DFT results

[LAK] BrCN in Pmmn, at 1.5 GPa: conduction-band effective mass = 0.77 m_e
[r2SCAN+U] MnO6Ti2Zn in R3: incompressibility = 182 GPa
[r2SCAN+rVV10] La2O3(110) [Ia-3]/BaMg2Bi2(10-11) [P-3m1] stack: work of separation per unit area = 1.06 J/m², shortest distance across the interface = 1.95 Å, interface dipole = -1.91 eV
[PET-OMat-S (machine-learned potential)] AgCNTe in Pnnm: min. optical phonon freq. at Γ (imag. as negative) = 17.88 1/cm
[r2SCAN with spin–orbit coupling] H4O10Se2U in P2_1/c: hole-band spin splitting = 0.00 meV, valence-band spin-splitting coefficient α = 0.00 eV Å, spin splitting of the conduction band = 0.00 meV, coefficient α of the linear-in-k spin splitting in the conduction band = 0.00 eV Å
[r2SCAN with spin–orbit coupling] CoGaRuY2 in Imm2: Co orbital moment for magnetization along the b axis = 0.082 μB, orbital moment μL of Co for spins parallel to the a axis = 0.078 μB
[r2SCAN] Rb4CdPu3O12 in Im-3m: magnetization M = 0.3 μ_B/atom
[r2SCAN] NdOs2Si2 in I4/mmm: incompressibility = 157 GPa